Task: estimate the r2SCAN+rVV10 result for C12H11CdCl2N5O3 [P-1].
Answer: EFG Vzz (Cd) 7.60 ×10²¹ V/m² and (Vxx − Vyy)/Vzz at the Cd site 0.30

Task: estimate the r2SCAN+rVV10 result for TlAg2RhBr6 [R-3].
Answer: EFG Vzz (Tl) -9.47 ×10²¹ V/m², (Vxx − Vyy)/Vzz at the Tl site 0.00, EFG Vzz (Ag) 3.19 ×10²¹ V/m², (Vxx − Vyy)/Vzz at the Ag site 0.00, EFG Vzz (Rh) 0.37 ×10²¹ V/m² and (Vxx − Vyy)/Vzz at the Rh site 0.00

Task: estimate the DFT-r2SCAN result for tetragonal Fe2NiAuN [P4/mmm].
Answer: EFG Vzz (N) 1.04 ×10²¹ V/m², (Vxx − Vyy)/Vzz at the N site 0.46, modulus of the nitrogen nuclear quadrupole coupling e²Qq/h 0.514 MHz and highest ν_NQR(N) 0.444 MHz

Task: estimate the DFT-r2SCAN result for V4SiC2S [P-6m2].
Answer: EFG Vzz (Si) -6.14 ×10²¹ V/m², (Vxx − Vyy)/Vzz at the Si site 0.00, EFG Vzz (C) 0.32 ×10²¹ V/m², (Vxx − Vyy)/Vzz at the C site 0.00, EFG Vzz (S) 2.23 ×10²¹ V/m² and (Vxx − Vyy)/Vzz at the S site 0.00

Q: What does DFT-r2SCAN give for tetragonal TaNi15Zn4 [P4/mmm]?
A: The EFG Vzz (Ta) is 0.65 ×10²¹ V/m², the (Vxx − Vyy)/Vzz at the Ta site is 0.00, the modulus of the tantalum nuclear quadrupole coupling e²Qq/h is 49.8 MHz and the highest ν_NQR(Ta) is 10.7 MHz.

Q: What does DFT-r2SCAN give for tetragonal ZnGaAlS4 [I-4]?
A: The EFG Vzz (S) is -8.89 ×10²¹ V/m², the (Vxx − Vyy)/Vzz at the S site is 0.56, the modulus of the sulfur nuclear quadrupole coupling e²Qq/h is 14.9 MHz and the highest ν_NQR(S) is 7.83 MHz.

Q: What does DFT-r2SCAN give for hexagonal CaScMg6 [P-6m2]?
A: The EFG Vzz (Ca) is 0.68 ×10²¹ V/m², the (Vxx − Vyy)/Vzz at the Ca site is 0.00, the modulus of the calcium nuclear quadrupole coupling e²Qq/h is 0.666 MHz, the highest ν_NQR(Ca) is 0.143 MHz, the EFG Vzz (Sc) is 1.48 ×10²¹ V/m² and the (Vxx − Vyy)/Vzz at the Sc site is 0.00.

Task: estimate the DFT-r2SCAN result for tetragonal BaPr2ZnO5 [I4/mcm].
Answer: EFG Vzz (Ba) -6.79 ×10²¹ V/m², (Vxx − Vyy)/Vzz at the Ba site 0.00, modulus of the barium nuclear quadrupole coupling e²Qq/h 38.8 MHz, highest ν_NQR(Ba) 19.4 MHz, EFG Vzz (Zn) -5.97 ×10²¹ V/m² and (Vxx − Vyy)/Vzz at the Zn site 0.00

Q: What does DFT-r2SCAN give for hexagonal SrMgSn [P-62m]?
A: The EFG Vzz (Sr) is 4.84 ×10²¹ V/m², the (Vxx − Vyy)/Vzz at the Sr site is 0.29, the modulus of the strontium nuclear quadrupole coupling e²Qq/h is 35.7 MHz, the highest ν_NQR(Sr) is 5.91 MHz, the EFG Vzz (Mg) is -0.60 ×10²¹ V/m² and the (Vxx − Vyy)/Vzz at the Mg site is 0.96.

Task: estimate the DFT-r2SCAN result for orthorhombic RhSbS [Pbca].
Answer: EFG Vzz (S) 5.60 ×10²¹ V/m², (Vxx − Vyy)/Vzz at the S site 0.56, modulus of the sulfur nuclear quadrupole coupling e²Qq/h 9.39 MHz and highest ν_NQR(S) 4.93 MHz

Task: estimate the r2SCAN+U+rVV10 result for tetragonal Rb2NiBr4Cl2 [I4/mmm].
Answer: EFG Vzz (Cl) 21.8 ×10²¹ V/m², (Vxx − Vyy)/Vzz at the Cl site 0.00, modulus of the chlorine nuclear quadrupole coupling e²Qq/h 43.1 MHz and highest ν_NQR(Cl) 21.6 MHz

Q: What does DFT-r2SCAN give for tetragonal Zr3Ru2Cu [P4/mmm]?
A: The EFG Vzz (Ru) is -0.14 ×10²¹ V/m², the (Vxx − Vyy)/Vzz at the Ru site is 0.00, the modulus of the ruthenium nuclear quadrupole coupling e²Qq/h is 1.56 MHz, the highest ν_NQR(Ru) is 0.469 MHz, the EFG Vzz (Cu) is 1.05 ×10²¹ V/m² and the (Vxx − Vyy)/Vzz at the Cu site is 0.00.

Task: estimate the DFT-r2SCAN result for monoclinic Ga2SeS2 [Cc].
Answer: EFG Vzz (Se) -18.7 ×10²¹ V/m² and (Vxx − Vyy)/Vzz at the Se site 0.13

Q: What does r2SCAN+rVV10 give for rhombohedral Rb3Ce3PuS8 [R-3m]?
A: The EFG Vzz (Rb) is -5.07 ×10²¹ V/m², the (Vxx − Vyy)/Vzz at the Rb site is 0.44, the modulus of the rubidium nuclear quadrupole coupling e²Qq/h is 16.4 MHz and the highest ν_NQR(Rb) is 8.43 MHz.

Q: What does DFT-r2SCAN give for trigonal Y3BiS2 [P-3m1]?
A: The EFG Vzz (Bi) is 3.64 ×10²¹ V/m², the (Vxx − Vyy)/Vzz at the Bi site is 0.00, the modulus of the bismuth nuclear quadrupole coupling e²Qq/h is 37.1 MHz, the highest ν_NQR(Bi) is 6.19 MHz, the EFG Vzz (S) is -1.27 ×10²¹ V/m² and the (Vxx − Vyy)/Vzz at the S site is 0.00.

Q: What does DFT-r2SCAN give for tetragonal TaAuAl [P4/nmm]?
A: The EFG Vzz (Ta) is 7.65 ×10²¹ V/m², the (Vxx − Vyy)/Vzz at the Ta site is 0.00, the modulus of the tantalum nuclear quadrupole coupling e²Qq/h is 586 MHz, the highest ν_NQR(Ta) is 126 MHz, the EFG Vzz (Al) is -0.99 ×10²¹ V/m² and the (Vxx − Vyy)/Vzz at the Al site is 0.00.

Task: estimate the DFT-r2SCAN result for rhombohedral Ag3SI [R3].
Answer: EFG Vzz (Ag) -10.9 ×10²¹ V/m², (Vxx − Vyy)/Vzz at the Ag site 0.23, EFG Vzz (S) 2.24 ×10²¹ V/m², (Vxx − Vyy)/Vzz at the S site 0.00, modulus of the sulfur nuclear quadrupole coupling e²Qq/h 3.75 MHz and highest ν_NQR(S) 1.88 MHz

Task: estimate the DFT-r2SCAN result for Ti12Zn3Sb [Pmmm].
Answer: EFG Vzz (Sb) 2.20 ×10²¹ V/m², (Vxx − Vyy)/Vzz at the Sb site 0.05, modulus of the antimony nuclear quadrupole coupling e²Qq/h 28.9 MHz and highest ν_NQR(Sb) 8.67 MHz

Q: What does DFT-r2SCAN give for tetragonal Rb2RaTa2O7 [I4/mmm]?
A: The EFG Vzz (Rb) is 1.49 ×10²¹ V/m², the (Vxx − Vyy)/Vzz at the Rb site is 0.00, the modulus of the rubidium nuclear quadrupole coupling e²Qq/h is 4.80 MHz, the highest ν_NQR(Rb) is 2.40 MHz, the EFG Vzz (Ra) is 5.93 ×10²¹ V/m² and the (Vxx − Vyy)/Vzz at the Ra site is 0.00.

Q: What does DFT-r2SCAN give for CaAu4Al8Si [I4/mmm]?
A: The EFG Vzz (Ca) is 2.05 ×10²¹ V/m², the (Vxx − Vyy)/Vzz at the Ca site is 0.00, the modulus of the calcium nuclear quadrupole coupling e²Qq/h is 2.02 MHz, the highest ν_NQR(Ca) is 0.433 MHz, the EFG Vzz (Si) is -1.07 ×10²¹ V/m² and the (Vxx − Vyy)/Vzz at the Si site is 0.00.

Task: estimate the DFT-r2SCAN result for tetragonal SrPtAl [P4/nmm].
Answer: EFG Vzz (Sr) 1.99 ×10²¹ V/m², (Vxx − Vyy)/Vzz at the Sr site 0.00, modulus of the strontium nuclear quadrupole coupling e²Qq/h 14.6 MHz, highest ν_NQR(Sr) 2.44 MHz, EFG Vzz (Al) -0.43 ×10²¹ V/m² and (Vxx − Vyy)/Vzz at the Al site 0.00

Task: estimate the DFT-r2SCAN result for La3NiRh [C2/m].
Answer: EFG Vzz (Ni) -5.86 ×10²¹ V/m², (Vxx − Vyy)/Vzz at the Ni site 0.38, modulus of the nickel nuclear quadrupole coupling e²Qq/h 22.9 MHz, highest ν_NQR(Ni) 11.8 MHz, EFG Vzz (Rh) -2.94 ×10²¹ V/m² and (Vxx − Vyy)/Vzz at the Rh site 0.01

Task: estimate the r2SCAN+rVV10 result for hydrodresserite (BaAl2(CO3)2(OH)4·3H2O).
Answer: EFG Vzz (Ba) 5.17 ×10²¹ V/m², (Vxx − Vyy)/Vzz at the Ba site 0.85, modulus of the barium nuclear quadrupole coupling e²Qq/h 29.5 MHz and highest ν_NQR(Ba) 16.5 MHz

Task: estimate the DFT-r2SCAN result for rhombohedral Y8As3PS3 [R-3m].
Answer: EFG Vzz (As) -2.39 ×10²¹ V/m², (Vxx − Vyy)/Vzz at the As site 0.63, modulus of the arsenic nuclear quadrupole coupling e²Qq/h 18.0 MHz, highest ν_NQR(As) 9.57 MHz, EFG Vzz (P) -0.62 ×10²¹ V/m² and (Vxx − Vyy)/Vzz at the P site 0.00

Task: estimate the DFT-r2SCAN result for K2TlScF6 [R-3].
Answer: EFG Vzz (K) 1.70 ×10²¹ V/m², (Vxx − Vyy)/Vzz at the K site 0.00, modulus of the potassium nuclear quadrupole coupling e²Qq/h 2.47 MHz, highest ν_NQR(K) 1.24 MHz, EFG Vzz (Tl) 6.49 ×10²¹ V/m² and (Vxx − Vyy)/Vzz at the Tl site 0.00

Q: What does DFT-r2SCAN give for monoclinic Zr4Ti2Sn3C3 [C2/c]?
A: The EFG Vzz (Ti) is 2.65 ×10²¹ V/m², the (Vxx − Vyy)/Vzz at the Ti site is 0.18, the modulus of the titanium nuclear quadrupole coupling e²Qq/h is 15.8 MHz and the highest ν_NQR(Ti) is 3.38 MHz.

Q: What does DFT-r2SCAN give for orthorhombic PdCu5Au6 [Immm]?
A: The EFG Vzz (Pd) is -2.23 ×10²¹ V/m², the (Vxx − Vyy)/Vzz at the Pd site is 0.37, the modulus of the palladium nuclear quadrupole coupling e²Qq/h is 35.6 MHz and the highest ν_NQR(Pd) is 10.4 MHz.

Task: estimate the DFT-r2SCAN result for monoclinic AgCuTiS3 [P2_1/m].
Answer: EFG Vzz (Ti) -2.41 ×10²¹ V/m², (Vxx − Vyy)/Vzz at the Ti site 0.54, modulus of the titanium nuclear quadrupole coupling e²Qq/h 14.4 MHz and highest ν_NQR(Ti) 2.99 MHz

Q: What does DFT-r2SCAN give for rhombohedral Y8CN3S3 [R-3m]?
A: The EFG Vzz (S) is -1.55 ×10²¹ V/m², the (Vxx − Vyy)/Vzz at the S site is 0.45, the modulus of the sulfur nuclear quadrupole coupling e²Qq/h is 2.60 MHz and the highest ν_NQR(S) is 1.34 MHz.

Task: estimate the DFT-r2SCAN result for Rb2InRhO4 [P-3m1].
Answer: EFG Vzz (Rb) -14.7 ×10²¹ V/m², (Vxx − Vyy)/Vzz at the Rb site 0.00, modulus of the rubidium nuclear quadrupole coupling e²Qq/h 47.5 MHz, highest ν_NQR(Rb) 23.8 MHz, EFG Vzz (In) 5.61 ×10²¹ V/m² and (Vxx − Vyy)/Vzz at the In site 0.00

Q: What does DFT-r2SCAN give for tetragonal RuCuAl2 [P4/mmm]?
A: The EFG Vzz (Ru) is -4.53 ×10²¹ V/m², the (Vxx − Vyy)/Vzz at the Ru site is 0.00, the modulus of the ruthenium nuclear quadrupole coupling e²Qq/h is 50.4 MHz, the highest ν_NQR(Ru) is 15.1 MHz, the EFG Vzz (Cu) is 3.62 ×10²¹ V/m² and the (Vxx − Vyy)/Vzz at the Cu site is 0.00.

Task: estimate the r2SCAN+rVV10 result for Cs3RuCl7 [P4/mbm].
Answer: EFG Vzz (Ru) 22.3 ×10²¹ V/m², (Vxx − Vyy)/Vzz at the Ru site 0.05, modulus of the ruthenium nuclear quadrupole coupling e²Qq/h 248 MHz and highest ν_NQR(Ru) 74.4 MHz